* Pd7Se2 (P21/c): DFT-r2SCAN net spin moment 0.00 μB per atom
* KNpF4 (Cmmm): DFT-r2SCAN net spin moment 0.00 μB per atom
* tetragonal SnAl4Sb2Te (I-4, tetragonal): r2SCAN+rVV10 net spin moment 0.00 μB per atom
* triclinic C8H20NiO8 (P-1, triclinic): r2SCAN+rVV10 net spin moment 0.00 μB per atom
* monoclinic Mo2ZnMnO8 (P2, monoclinic), 1 + 1 superlattice: DFT-PBEsol net spin moment 0.42 μB per atom
* monoclinic ReSrO3 (C2/m, monoclinic): DFT-r2SCAN net spin moment 0.00 μB per atom
* Mg14CrZn (P-6m2): DFT-r2SCAN net spin moment 0.00 μB per atom
* orthorhombic Cu2Si (Immm, orthorhombic): DFT-r2SCAN net spin moment 0.00 μB per atom
* rhombohedral BiCo2SbO6 (R-3, rhombohedral): DFT-HSE06 net spin moment 0.60 μB per atom
* ThPa3O8 (R-3m): DFT-r2SCAN net spin moment 0.25 μB per atom
* orthorhombic AlRh6Ti5 (Immm, orthorhombic): DFT-r2SCAN net spin moment 0.00 μB per atom
* trigonal SnAsS (P-3m1, trigonal): r2SCAN+rVV10 net spin moment 0.00 μB per atom